Computed values

- scheelite-type calcium wolframate: hybrid DFT (HSE06) theoretical direct gap E$_g$,dir 5.743 eV
- CuGa$_3$P$_2$S$_2$ (P$\bar{4}$m2): hybrid DFT (HSE06) theoretical direct gap E$_g$,dir 1.847 eV
- ZrSnSSe$_3$ (Pm), 2D form, 1 layer: DFT (LDA) theoretical direct gap E$_g$,dir 0.930 eV
- PdP2 (C2/c), -2.4% uniaxial strain along [001], other dimensions held: GLLB-SC theoretical direct gap E$_g$,dir 1.306 eV